Calculated properties

MgZn5O6 [Cm] | GGA-PBE | conventional cell volume: 296.8 Å³ | number of atoms in the cell: 24 | volume per atom: 12.37 Å³
C9H3BCl4F2N2 [P-1] | r2SCAN+D4 | unit-cell volume (42 atoms): 574.9 Å³ | volume per atom: 13.69 Å³
Sc4N2S3 [C2/m] | r²SCAN | cell volume V (Z = 2): 313.7 Å³
CsSrP [P4/nmm] | r²SCAN | unit cell volume: 235.1 Å³ | number of atoms in the cell: 6
Yb3Cu4Si4 [Immm] | r²SCAN | volume of the conventional unit cell: 362.3 Å³ | number of formula units Z: 2
gallium(III) antimonide [P4/mmm] | GGA-PBE | unit cell volume (2 atoms): 49.60 Å³
barium molybdate(VI) [P2_1/c] | r2SCAN+U | volume of the unit cell (Z = 8): 719.5 Å³ | volume per atom: 14.99 Å³
LuNiGe3 [Cmmm] | GGA-PBE | unit cell volume (20 atoms): 356.0 Å³ | volume per atom: 17.80 Å³
CaAgSi2 [Cmcm] | r²SCAN | cell volume (16 atoms): 316.6 Å³ | volume per atom: 19.79 Å³
LiNbF6 [R-3] | r2SCAN+rVV10 | unit-cell volume (hexagonal axes): 295.9 Å³ | number of formula units Z: 3
Ta4Al3Ru [Im-3m] | optB86b-vdW | cell volume (Z = 2): 260.3 Å³
In6AlN3As4 [R3m] | GGA-PBEsol | unit cell volume (hexagonal axes, Z = 3): 729.0 Å³
NbCoPtAl [F-43m] | GGA-PBEsol | unit cell volume: 231.2 Å³ | number of formula units Z: 4
CaScZn4 [F-43m] | DFT-LDA | volume of the unit cell: 400.0 Å³ | number of formula units Z: 4
AuIn3As2Te2 [P-4m2] | GGA-PBEsol | unit-cell volume: 243.3 Å³ | number of formula units Z: 1
Ti3PbH [Pm-3m] | GGA-PBEsol | cell volume: 72.20 Å³ | number of atoms in the cell: 5 | volume per atom: 14.44 Å³
La2Rh7 [R-3m] | r²SCAN | volume of the unit cell (hexagonal axes, 54 atoms): 961.7 Å³ | volume per atom: 17.81 Å³
xenotime-type lutetium(III) phosphate | r²SCAN | volume of the conventional unit cell: 275.6 Å³ | number of formula units Z: 4
YBiBr6 [P312] | r²SCAN | unit cell volume: 302.2 Å³ | number of formula units Z: 1
RuCu6Ni2 [Immm] | GGA-PBEsol | volume of the conventional unit cell: 205.3 Å³ | number of atoms in the cell: 18
Sr3Sc2O5I2 [I4/mmm] | r2SCAN+rVV10 | unit cell volume: 470.6 Å³ | number of formula units Z: 2
full-Heusler caesium potassium antimonide | GGA-PBE | unit cell volume: 670.4 Å³ | number of formula units Z: 4 | volume per atom: 41.90 Å³
Fe2Co3Al [P4/mmm] | r²SCAN | cell volume (Z = 1): 68.64 Å³
GaInN2 [P3m1] | GFN1-xTB (tight binding) | volume of the unit cell: 59.92 Å³ | number of formula units Z: 1